DFT results

r2SCAN+rVV10 run on a-Ge–Si–Se–S (25 at.% Ge, 8 at.% Si, 33 at.% Se and 34 at.% S) (remark: a learned potential made the glass) finished: mean Born charge (Ge) = 2.43 e, mean Born charge (S) = -1.33 e, mean Born charge (Se) = -1.03 e, mean Born charge (Si) = 2.38 e